1. Pm-3m SrTiO3(100) on Fm-3m CaO(100): r2SCAN+rVV10 work of separation W_sep 1.04 J/m^2, closest atomic contact across the interface 1.96 Å, interfacial dipole energy 2.17 eV
2. K(110) on Mo-ended Mo3Si(001) (A15 structure): r2SCAN+rVV10 work of separation W_sep 1.02 J/m^2, work of adhesion (capped at twice the metal surface energy) 0.26 J/m^2, equilibrium wetting angle θeq 0 degrees, interlayer distance at the interface 2.35 Å